Calculations on KAgMnI₄ (I4̄) with r2SCAN+U+rVV10 yield an I quadrupolar coupling magnitude of 300 MHz and a highest zero-field quadrupole resonance frequency of the I nuclei of 81.2 MHz.

Calculations on Mg3PdPt2Ga3 (P-62m) with DFT-r2SCAN yield a Pd quadrupolar coupling magnitude of 111 MHz, a highest zero-field quadrupole resonance frequency of the Pd nuclei of 33.4 MHz, a Vzz(Ga) of 5.00 ×10²¹ V/m², a ηQ(Ga) of 0.34, a Ga quadrupolar coupling magnitude of 20.7 MHz and a highest zero-field quadrupole resonance frequency of the Ga nuclei of 10.5 MHz.

Calculations on Ca₂AlNbO₆ (C2/m) with DFT-r2SCAN yield an Al quadrupolar coupling magnitude of 0.750 MHz, a highest zero-field quadrupole resonance frequency of the Al nuclei of 0.208 MHz, a Vzz(Nb) of 1.58 ×10²¹ V/m², a ηQ(Nb) of 0.82, a Nb quadrupolar coupling magnitude of 12.2 MHz and a highest zero-field quadrupole resonance frequency of the Nb nuclei of 1.92 MHz.

With DFT-r2SCAN, we obtain for ZrPtZn₂ (Cmcm) a Zn quadrupolar coupling magnitude of 8.35 MHz and a highest zero-field quadrupole resonance frequency of the Zn nuclei of 2.31 MHz.

With r2SCAN+U+rVV10, we obtain for C₄H₁₂Cu₃Mo₂N₂O₁₀ (P1̄) a Mo quadrupolar coupling magnitude of 3.79 MHz and a highest zero-field quadrupole resonance frequency of the Mo nuclei of 1.12 MHz.

With r2SCAN+rVV10, we obtain for K₃H₂Cl (P3̄m1) a Cl quadrupolar coupling magnitude of 2.73 MHz and a highest zero-field quadrupole resonance frequency of the Cl nuclei of 1.37 MHz.

Calculations on HfZr₂TiN (P4/mmm) with DFT-r2SCAN yield a Zr quadrupolar coupling magnitude of 52.8 MHz, a highest zero-field quadrupole resonance frequency of the Zr nuclei of 15.8 MHz, a Vzz(Ti) of 0.60 ×10²¹ V/m², a ηQ(Ti) of 0.00, a Ti quadrupolar coupling magnitude of 3.61 MHz and a highest zero-field quadrupole resonance frequency of the Ti nuclei of 0.774 MHz.

With r2SCAN+rVV10, we obtain for NaAgSbBr₆ (P312) a Br quadrupolar coupling magnitude of 276 MHz and a highest zero-field quadrupole resonance frequency of the Br nuclei of 143 MHz.

Calculations on Na₂BaCrO₄ (I4̄2m) with r2SCAN+U yield a Ba quadrupolar coupling magnitude of 37.0 MHz, a highest zero-field quadrupole resonance frequency of the Ba nuclei of 18.5 MHz, a Vzz(Cr) of 1.43 ×10²¹ V/m², a ηQ(Cr) of 0.00, a Cr quadrupolar coupling magnitude of 5.19 MHz and a highest zero-field quadrupole resonance frequency of the Cr nuclei of 2.59 MHz.

Calculations on VRh₃Ga₂ (P4/mmm) with DFT-r2SCAN yield a Ga quadrupolar coupling magnitude of 8.41 MHz and a highest zero-field quadrupole resonance frequency of the Ga nuclei of 4.20 MHz.

Calculations on SrPdGa₂Ge (Imm2) with DFT-r2SCAN yield a Pd quadrupolar coupling magnitude of 53.8 MHz, a highest zero-field quadrupole resonance frequency of the Pd nuclei of 16.1 MHz, a Vzz(Ge) of -3.81 ×10²¹ V/m², a ηQ(Ge) of 0.88, a Ge quadrupolar coupling magnitude of 18.0 MHz and a highest zero-field quadrupole resonance frequency of the Ge nuclei of 2.81 MHz.

Calculations on Li₂Al(CO₃)(PO₄) (P2₁/m) with DFT-r2SCAN yield an Al quadrupolar coupling magnitude of 2.62 MHz, a highest zero-field quadrupole resonance frequency of the Al nuclei of 0.782 MHz, a Vzz(C) of 3.14 ×10²¹ V/m², a ηQ(C) of 0.28, a Vzz(P) of -1.35 ×10²¹ V/m² and a ηQ(P) of 0.60.